Simulation summary

Calculations on MgHgZn2TeSe3 (Cm) (-3% biaxial strain in the (001) plane) with hybrid DFT (HSE06) yield a first-shell Mg bond distance (max.) of 2.743 Å and a strain perpendicular to the (001) plane of 3.560 %.